Q: What does PBEsol give for ZnAl2S4 [Fd-3m]?
A: The wavenumber of the lowest-lying optical phonon at the Brillouin zone centre (negative if imaginary) is 121.5 cm⁻¹, the lattice thermal conductivity (κxx + κyy + κzz)/3 at room temperature is 12.16 W m-1 K-1 and the lattice thermal conductivity (κxx + κyy + κzz)/3 at room temperature with one isotope per element is 12.34 W m-1 K-1.

Task: estimate the r²SCAN result for ZnBeS2 [P3m1].
Answer: average volume per atom 17.0 Å^3/atom